Simulation summary

Sr₄Pd₂Au (space group R3̄m)
functional: PET-OMAD-S (machine-learned potential)
shear modulus (Hill average): 16.48 GPa
Young's modulus (Hill average): 42.73 GPa
elastic constant C11: 55.99 GPa
elastic constant C12: 24.73 GPa
elastic constant C13: 24.95 GPa
elastic constant C33: 53.05 GPa